- Na2TeO4 (I-42m): DFT-PBEsol conventional cell volume (14 atoms) 270.9 Å³
- Cs2CoO3 (Cmcm): r2SCAN+U conventional cell volume 537.4 Å³, number of formula units Z 4